## CuTi2O2(PO4)2 (P21/c)
DFT-HSE06 results
IR intensity of the strongest mode (HSE06): 3723 km/mol per formula unit
ΣI_IR/V (all modes, HSE06): 110.11 km/mol per Å³
strongest IR line intensity normalized to the sum of all IR intensities, calculated with HSE06: 19 %
highest zone-centre vibrational wavenumber from HSE06, excluding the LO shift: 1180 1/cm